Calculated properties

Compound; Space group; Case; Theory; Remark; Result
Pd6Ag5S; Immm; -; DFT (r2SCAN); -; "avg. Bader vol. (Pd) 16.0 Å³; avg. Bader vol. (Ag) 16.1 Å³; avg. Bader vol. (S) 13.7 Å³"
Tl3BiPu2Se6; C2/m; -; r²SCAN+rVV10; -; magnetization M 0.00 μB per atom
CaCu3Ga2Ru2O12; C2/m; -; r²SCAN+SOC; -; spin contribution to the magnetization 0.17 T
V5Mo; P-3m1; -; MS0; -; computed E_gap 0.00 eV
Y2CoTiO6; P21/c; at 300 K; r²SCAN+U; -; "median free path of the heat carriers 38 nm; median phonon group velocity (heat-carrying modes) 3.5 km s⁻¹; median lifetime of heat-carrying phonons 8.5 ps"
TaSiAs; P4/nmm; hole carriers; HSE06+SOC; -; "Seebeck coefficient α for a doping density of 1e+18/cm³ at 600 K 2 μV/K; Seebeck coefficient α for a doping density of 1e+19/cm³ at 600 K 2 μV/K; Seebeck coefficient α for a doping density of 1e+20/cm³ at 600 K 3 μV/K; Seebeck coefficient α for a doping density of 1e+21/cm³ at 600 K 13 μV/K"
Zr6In2N; Fm-3m; -; DFT (r2SCAN); -; "electron occupation of the 2p subshell per nitrogen atom 4.1; centre of gravity of the occupied N 2p states with respect to the Fermi energy -4.88 eV"
Cs2TlIrCl6; Fm-3m; -; r²SCAN+rVV10 shifted to the HSE06 gap; -; "RI (long-wavelength limit) 1.98; electronic part of the relative permittivity (εel) 3.92; RI at 589 nm 2.06; Abbe number Vd 16; threshold energy for direct absorption of 1 per micrometer 3.30 eV; computed optical absorption onset relative to Eg 0.13 eV"
SnSc4Te7; P-3m1; -; DFT (r2SCAN); doubtful: it includes the strain energy of another functional's geometry; formation energy from the elements -1.19 eV/atom
KCu2OsBr8; P-1; -; r²SCAN+U+rVV10; -; atomic volume 29.0 Å3/atom
Zr2MnOs3; R-3m; -; DFT (r2SCAN); -; "ε2^inter(3 eV) 19; ε2^inter(5 eV) 12"
SrCd4Mg; P4/mmm; -; MACE-MPA-0 (machine-learned potential); -; B0 29 GPa
Fe13O14; R-3; -; r²SCAN+U; -; "avg. Bader vol. (Fe) 8.9 Å³; avg. Bader vol. (O) 11.7 Å³"
bismuth copper oxyselenide; P4/nmm; Cu_Bi; r²SCAN with HSE06 band edges; further charges may be stable; "N_unpaired (q = -1) 1; N_unpaired (q = -2) 0.00"
W2Ru3Al3; Amm2; -; PET-OMAD-S (machine-learned potential); without LO-TO splitting; highest Γ-point phonon frequency 408 1/cm
Ca5Rh2 (001); C2/c; Ca-terminated, with CaRh beneath; DFT (r2SCAN); -; WF 2.68 eV